We ran PET-OMAD-S (machine-learned potential) on SrSn₂ (space group Pnma, orthorhombic) and found that its cell volume (24 atoms) is 739.6 Å³.
We ran r2SCAN+rVV10 on Mg5Hg3 (space group P63/mcm) and found that its unit cell volume (16 atoms) is 338.1 Å³ and its volume per atom is 21.13 Å³.
When Ag₃Cu₂NiSn₂ (space group R3m, rhombohedral) is calculated with MACE-MPA-0 (machine-learned potential), the unit cell volume (hexagonal axes, 24 atoms) is 402.5 Å³.
We ran r²SCAN on In2Se3 (space group P31m) and found that its unit cell volume is 302.3 Å³ and its number of atoms in the cell is 10.